Computed values

Q: What does r2SCAN+rVV10 give for Sr8PtN4 (R-3m)?
A: The computed E_g is 0.00 eV.

Q: What does hybrid DFT (HSE06) give for monoclinic VCaSi₂O₆ (No. 15)?
A: The computed E_g is 3.36 eV.

Task: estimate the r2SCAN+rVV10 result for monoclinic ZrMnSe₃ (No. 11).
Answer: computed E_g 0.35 eV

Task: estimate the DFT (r2SCAN) result for orthorhombic VGe₂ (No. 70).
Answer: computed E_g 0.00 eV

Task: estimate the hybrid DFT (HSE06) result for Ta5Mo3 (P4/mmm).
Answer: computed E_g 0.00 eV

Q: What does PBE0 give for trigonal Hg₆TeS₅ (No. 157)?
A: The computed E_g is 0.82 eV.

Q: What does DFT-PBEsol give for tetragonal Mn₂V (No. 139)?
A: The computed E_g is 0.00 eV.

Task: estimate the PBEsol+U+SOC result for Sc3SeP2 (Immm).
Answer: computed E_g 0.00 eV